Calculated properties

Task: estimate the r²SCAN+rVV10 result for orthorhombic BaGeSe4Zn (space group Ama2, no. 40).
Answer: constant-volume heat capacity (Cv, 50 K) 71.4 J/(mol K), constant-volume heat capacity (Cv, 100 K) 123.9 J/(mol K), constant-volume heat capacity (Cv, 200 K) 157.5 J/(mol K), constant-volume heat capacity (Cv, 298 K) 166.6 J/(mol K), constant-volume heat capacity (Cv, 600 K) 172.2 J/(mol K) and constant-volume heat capacity (Cv, 1000 K) 173.6 J/(mol K)

Q: What does DFT (r2SCAN) give for YBiF6 (space group Fm-3m)?
A: The constant-volume heat capacity (Cv, 50 K) is 72.0 J/(mol K), the constant-volume heat capacity (Cv, 100 K) is 121.6 J/(mol K), the constant-volume heat capacity (Cv, 200 K) is 163.2 J/(mol K), the constant-volume heat capacity (Cv, 298 K) is 180.0 J/(mol K), the constant-volume heat capacity (Cv, 600 K) is 193.6 J/(mol K) and the constant-volume heat capacity (Cv, 1000 K) is 197.6 J/(mol K).

Task: estimate the r²SCAN+rVV10 result for orthorhombic perovskite cesium calcium iodide (CsCaI3).
Answer: constant-volume heat capacity (Cv, 50 K) 84.5 J/(mol K), constant-volume heat capacity (Cv, 100 K) 109.0 J/(mol K), constant-volume heat capacity (Cv, 200 K) 120.0 J/(mol K), constant-volume heat capacity (Cv, 298 K) 122.5 J/(mol K), constant-volume heat capacity (Cv, 600 K) 124.0 J/(mol K) and constant-volume heat capacity (Cv, 1000 K) 124.5 J/(mol K)

Task: estimate the DFT (r2SCAN) result for hexagonal SiSn3Zr5 (space group P6_3/mcm, no. 193).
Answer: constant-volume heat capacity (Cv, 50 K) 64.8 J/(mol K), constant-volume heat capacity (Cv, 100 K) 144.0 J/(mol K), constant-volume heat capacity (Cv, 200 K) 197.1 J/(mol K), constant-volume heat capacity (Cv, 298 K) 210.6 J/(mol K), constant-volume heat capacity (Cv, 600 K) 221.4 J/(mol K) and constant-volume heat capacity (Cv, 1000 K) 223.2 J/(mol K)

Q: What does r²SCAN+rVV10 give for Td-tungsten ditelluride (WTe2)?
A: The constant-volume heat capacity (Cv, 50 K) is 27.3 J/(mol K), the constant-volume heat capacity (Cv, 100 K) is 53.7 J/(mol K), the constant-volume heat capacity (Cv, 200 K) is 68.4 J/(mol K), the constant-volume heat capacity (Cv, 298 K) is 71.7 J/(mol K), the constant-volume heat capacity (Cv, 600 K) is 74.1 J/(mol K) and the constant-volume heat capacity (Cv, 1000 K) is 74.7 J/(mol K).

Q: What does r²SCAN+rVV10 give for CdI2-type rhodium ditelluride (RhTe2)?
A: The constant-volume heat capacity (Cv, 50 K) is 30.3 J/(mol K), the constant-volume heat capacity (Cv, 100 K) is 55.8 J/(mol K), the constant-volume heat capacity (Cv, 200 K) is 69.3 J/(mol K), the constant-volume heat capacity (Cv, 298 K) is 72.3 J/(mol K), the constant-volume heat capacity (Cv, 600 K) is 74.1 J/(mol K) and the constant-volume heat capacity (Cv, 1000 K) is 74.7 J/(mol K).

Task: estimate the DFT (r2SCAN) result for tetragonal NiRuSn2Ta2 (space group I-42d, no. 122).
Answer: constant-volume heat capacity (Cv, 50 K) 38.4 J/(mol K), constant-volume heat capacity (Cv, 100 K) 93.6 J/(mol K), constant-volume heat capacity (Cv, 200 K) 130.8 J/(mol K), constant-volume heat capacity (Cv, 298 K) 141.0 J/(mol K), constant-volume heat capacity (Cv, 600 K) 147.6 J/(mol K) and constant-volume heat capacity (Cv, 1000 K) 148.8 J/(mol K)

Q: What does r²SCAN+U give for rhombohedral CrNi2O24P6Ti3 (space group R3, no. 146)?
A: The constant-volume heat capacity (Cv, 50 K) is 68 J/(mol K), the constant-volume heat capacity (Cv, 100 K) is 216 J/(mol K), the constant-volume heat capacity (Cv, 200 K) is 443 J/(mol K), the constant-volume heat capacity (Cv, 298 K) is 580 J/(mol K), the constant-volume heat capacity (Cv, 600 K) is 774 J/(mol K) and the constant-volume heat capacity (Cv, 1000 K) is 846 J/(mol K).

Task: estimate the DFT (r2SCAN) result for hexagonal AuLaSn (space group P6_3mc, no. 186).
Answer: constant-volume heat capacity (Cv, 50 K) 42.3 J/(mol K), constant-volume heat capacity (Cv, 100 K) 63.0 J/(mol K), constant-volume heat capacity (Cv, 200 K) 71.4 J/(mol K), constant-volume heat capacity (Cv, 298 K) 73.2 J/(mol K), constant-volume heat capacity (Cv, 600 K) 74.4 J/(mol K) and constant-volume heat capacity (Cv, 1000 K) 74.7 J/(mol K)

Q: What does DFT (r2SCAN) give for BaGd2O4 (space group Pnma)?
A: The constant-volume heat capacity (Cv, 50 K) is 35.7 J/(mol K), the constant-volume heat capacity (Cv, 100 K) is 79.8 J/(mol K), the constant-volume heat capacity (Cv, 200 K) is 130.9 J/(mol K), the constant-volume heat capacity (Cv, 298 K) is 151.2 J/(mol K), the constant-volume heat capacity (Cv, 600 K) is 168.0 J/(mol K) and the constant-volume heat capacity (Cv, 1000 K) is 172.2 J/(mol K).

Q: What does r²SCAN+U give for monoclinic C6FeKLi3O12 (space group C2/c, no. 15)?
A: The constant-volume heat capacity (Cv, 50 K) is 80 J/(mol K), the constant-volume heat capacity (Cv, 100 K) is 170 J/(mol K), the constant-volume heat capacity (Cv, 200 K) is 288 J/(mol K), the constant-volume heat capacity (Cv, 298 K) is 359 J/(mol K), the constant-volume heat capacity (Cv, 600 K) is 469 J/(mol K) and the constant-volume heat capacity (Cv, 1000 K) is 524 J/(mol K).

Q: What does r²SCAN+rVV10 give for monoclinic BaFe2Se3 (space group Pm, no. 6)?
A: The constant-volume heat capacity (Cv, 50 K) is 60.6 J/(mol K), the constant-volume heat capacity (Cv, 100 K) is 103.8 J/(mol K), the constant-volume heat capacity (Cv, 200 K) is 133.8 J/(mol K), the constant-volume heat capacity (Cv, 298 K) is 142.2 J/(mol K), the constant-volume heat capacity (Cv, 600 K) is 147.6 J/(mol K) and the constant-volume heat capacity (Cv, 1000 K) is 148.8 J/(mol K).

Task: estimate the DFT (r2SCAN) result for half-Heusler AuScSn.
Answer: constant-volume heat capacity (Cv, 50 K) 25.8 J/(mol K), constant-volume heat capacity (Cv, 100 K) 51.9 J/(mol K), constant-volume heat capacity (Cv, 200 K) 67.5 J/(mol K), constant-volume heat capacity (Cv, 298 K) 71.4 J/(mol K), constant-volume heat capacity (Cv, 600 K) 73.8 J/(mol K) and constant-volume heat capacity (Cv, 1000 K) 74.4 J/(mol K)

Task: estimate the r²SCAN+rVV10 result for cubic Au3Bi4La3 (space group I-43d, no. 220).
Answer: constant-volume heat capacity (Cv, 50 K) 152 J/(mol K), constant-volume heat capacity (Cv, 100 K) 217 J/(mol K), constant-volume heat capacity (Cv, 200 K) 241 J/(mol K), constant-volume heat capacity (Cv, 298 K) 245 J/(mol K), constant-volume heat capacity (Cv, 600 K) 248 J/(mol K) and constant-volume heat capacity (Cv, 1000 K) 249 J/(mol K)

Task: estimate the DFT (r2SCAN) result for orthorhombic ordered Sr0.5Ca1.5Si (space group Pmc2_1, no. 26).
Answer: constant-volume heat capacity (Cv, 50 K) 21.9 J/(mol K), constant-volume heat capacity (Cv, 100 K) 48.6 J/(mol K), constant-volume heat capacity (Cv, 200 K) 66.3 J/(mol K), constant-volume heat capacity (Cv, 298 K) 70.8 J/(mol K), constant-volume heat capacity (Cv, 600 K) 73.8 J/(mol K) and constant-volume heat capacity (Cv, 1000 K) 74.4 J/(mol K)

Q: What does DFT (r2SCAN) give for hexagonal nickel selenide (NiSe)?
A: The constant-volume heat capacity (Cv, 50 K) is 14.0 J/(mol K), the constant-volume heat capacity (Cv, 100 K) is 33.4 J/(mol K), the constant-volume heat capacity (Cv, 200 K) is 44.8 J/(mol K), the constant-volume heat capacity (Cv, 298 K) is 47.4 J/(mol K), the constant-volume heat capacity (Cv, 600 K) is 49.2 J/(mol K) and the constant-volume heat capacity (Cv, 1000 K) is 49.6 J/(mol K).
As measured, NiSe (phase not stated) has a heat capacity of 53.4 J/(mol K) (298 K).